Na2Sn(OH)6 (R-3), (10-11) surface, ending in OH over Na, from the bulk band edges; r²SCAN+rVV10; surface electron affinity (EA): 1.37 eV
tetragonal Ga4GeSb2Se (I-42m); r²SCAN+rVV10; aa component of the lattice thermal conductivity tensor at 300 K (BTE with r2SCAN force constants): 10.08 W/m·K; r2SCAN lattice thermal conductivity κL in the b direction at 300 K from the phonon Boltzmann equation: 10.08 W/m·K; κL,c(300 K) from DFT (r2SCAN) + phonon BTE: 9.41 W/m·K; cutoff MFP giving half of the total lattice thermal conductivity at 300 K by the BTE with the r2SCAN meta-GGA: 100.2 nm; direction-averaged phonon thermal conductivity of the isotopically pure crystal at 300 K from the Boltzmann transport equation with r2SCAN: 10.03 W/m·K; 4-phonon to total scattering rate ratio τ_4ph⁻¹/τ_tot⁻¹ for heat-carrying modes at 300 K (r2SCAN with dispersion correction): 11.2 %
orthorhombic terbium telluride TbTe3 (Cmcm); r²SCAN+rVV10; interband part of Im ε(ω) at a photon energy of 3 eV: 7.8; interband part of Im ε(ω) at a photon energy of 5 eV: 11
tetragonal tin vanadium oxide SnVO4 (P-421m), temperature: 300; Boltzmann equation in r²SCAN+U (remark: without scattering by spins); mean phonon thermal conductivity κph at 300 K calculated using r2SCAN with a Hubbard U correction: 9.18 W/m·K; κ_lat along the lowest-conductivity axis (T = 300 K, BTE, r²SCAN+U): 8.87 W/m·K; κL,max/κL,min at 300 K from the r²SCAN+U phonon BTE: 1.10
monoclinic calcium manganese iron oxide Ca3MnFe2O8 (P21); r²SCAN+U; distance to the convex hull: 0.0 meV atom⁻¹; crystallographic density Dx: 4.22 g cm⁻³
orthorhombic SbF3 (Ama2), at a pressure of 0.5 GPa; HSE06+D3; min. optical phonon freq. at Γ (imag. as negative): 71.59 cm^-1
hexagonal WSe2(0001) on top of orthorhombic Ca2SnO4(010); r²SCAN+rVV10; work of separation: 0.513 J/m^2; smallest cross-interface atomic separation: 3.21 Å; dipole potential step across the interface: 0.494 eV
monoclinic HfTi2Ni2Pd2As4 (Pm); r2SCAN; 4d orbital population per Pd atom (occupied states): 9.2; centroid of the occupied Pd 4d PDOS (EF = 0): -3.88 eV; 4s orbital population per As atom (occupied states): 1.6; centroid of the occupied As 4s PDOS (EF = 0): -12.28 eV; 4p orbital population per As atom (occupied states): 3.8; centroid of the occupied As 4p PDOS (EF = 0): -4.41 eV
cubic magnesium chromium selenide MgCr2Se4 (Fd-3m), at T = 300 K; r2SCAN; 50% thermal conductivity accumulation frequency at 100 nm grain size: 61 cm^-1; 90% thermal conductivity accumulation frequency at 100 nm grain size: 128 cm^-1
tetragonal MgTi2NiPt2Zn2 (P-4m2); r2SCAN; D(EF) with spin-orbit interaction: 0.28 per eV per atom; cohesive energy including spin-orbit coupling: 4.19 eV atom⁻¹
monoclinic gold indium sulfide AuInS (P21/c), interstitial S, defect formation energy minimized over growth conditions; r²SCAN with HSE06 band edges (remark: further charges may be stable); E_form at the VBM (q = 0): 1.72 eV; E_form at the VBM (q = -1): 3.95 eV; E_form at the VBM (q = -2): 5.42 eV
monoclinic bismuth platinum titanium oxide BiPtTiO6 (C2); r²SCAN+rVV10; crystallographic density Dx: 8.69 g cm⁻³; energy relative to competing phases: 91 meV atom⁻¹; cohesive energy per atom: 5.11 eV atom⁻¹